Formula & Symmetry & Functional & Result \\
\hline
B2 MgAg & Pm-3m & PBE & volume of the conventional unit cell (Z = 1) 37.10 Å³ \\
perovskite RbMnF3 & Pm-3m & PBEsol & volume of the conventional unit cell 74.44 Å³; number of atoms in the cell 5; volume per atom 14.89 Å³ \\